Calculations on Y vacancy in YInO3 (P63cm) (site 4b at 1/3 2/3 0.04, in the growth that favours it most) with r2SCAN with HSE06 band edges yield a defect formation energy with E_F halfway between the VBM and CBM of 5.84 eV.
With DFT-r2SCAN, we obtain for hexagonal SrPdAs (P63/mmc) (remark: metallic, and in good metals electrons carry most of the heat) a Wiedemann–Franz electronic thermal conductivity at 300 K of 23 W/mK, a Pugh's ratio B/G of 2.31, a longitudinal sound velocity of 4.23 km s⁻¹, a speed of sound (transverse waves) of 2.22 km s⁻¹, a mean sound velocity v_m of 2.48 km s⁻¹, a T_Debye of 257 K and a κ_min of 0.58 W/mK.
Calculations on Sr4CuAu (P4/mmm) with DFT-PBEsol yield a wavenumber of the lowest-lying optical phonon at the Brillouin zone centre (negative if imaginary) of 23.66 1/cm.
With DFT-r2SCAN, we obtain for tetragonal Cr3Pt12In (P4/mmm) a 5p-projected electron count per In site in the occupied bands of 2.1 and an occupied In 5p band center relative to the Fermi level of -4.83 eV.
With DFT-r2SCAN, we obtain for the Zr_Hf defect (site 3 of 3) in trigonal Hf5TaC4N2 (P-3m1) (sublattice concentration 1/15) a length of lattice vector a of 3.243 Å, a lattice parameter c of 15.81 Å, an average of the 6 shortest interatomic distances from the doping site of 2.310 Å and a ΔV_atom/V_atom of 0.230 %.
With HSE06+D3, we obtain for monoclinic ZrICl (C2/m) a calculated band-gap energy of 1.09 eV.
With r2SCAN+rVV10, we obtain for triclinic MoN2F4 (P-1) an E_f of -1.83 eV atom⁻¹.
With DFT-HSE06, we obtain for trigonal ordered Ba0.5Sr0.5MgZnP2 (P-3m1) a calculated minimum direct energy gap of 2.08 eV.
With DFT-r2SCAN, we obtain for tetragonal Na5CoO2S (P4/mmm) a magnetic moment of 0.00 μB per atom.
Calculations on orthorhombic Rb2HgTe2 (Ibam) with r2SCAN+rVV10 yield a hole mass along the a-axis of 0.96 m_0, a hole effective mass along b of 1.9 m_0 and a c-axis hole effective mass of 2.2 m_0.
Calculations on Mo4Fe25 (I-43m) with DFT-r2SCAN yield a Mo 4d contribution to N(E_F) in states per eV per Mo atom of 1.03 and a Fe 3d contribution to N(E_F) in states per eV per Fe atom of 0.85.
With DFT-PBEsol, we obtain for orthorhombic V2MoGe6 (C222) a V/N of 14.4 Å³/atom.
Calculations on tetragonal Ti2FeIr2CuIn2 (P-4m2) with DFT-r2SCAN yield an avg. Bader charge (Ti) of 1.45 e, an avg. Bader charge (Fe) of -0.06 e, an avg. Bader charge (Ir) of -1.71 e, an avg. Bader charge (Cu) of -0.23 e and an avg. Bader charge (In) of 0.41 e.
With DFT-r2SCAN, we obtain for tetragonal titanium beryllide a V/N of 8.6 Å³/atom.
With DFT-r2SCAN, we obtain for rhombohedral ZnSiS3 (R-3) a wavenumber of the lowest-lying optical phonon at the Brillouin zone centre (negative if imaginary) of 70.49 1/cm, a mean clamped-ion dielectric constant of 6.607, a n_avg (long-wavelength limit, mean over directions) of 2.570 and an optical birefringence (extraordinary minus ordinary) of -0.430.
With DFT-r2SCAN, we obtain for monoclinic Y4SiAsS2 (P2/m) (remark: metallic, and in good metals electrons carry most of the heat) a Pugh's ratio B/G of 1.46, a longitudinal sound velocity of 5.79 km s⁻¹, a speed of sound (transverse waves) of 3.47 km s⁻¹, a mean sound velocity v_m of 3.83 km s⁻¹, a T_Debye of 400 K and a κ_min of 0.87 W/mK.